First-principles data

TlAgNa2Br3Cl3 (#1) by LDA → energy of mixing from Na2AgTlCl6 and Na2AgTlBr6 in the R3 structure 4.823 meV/atom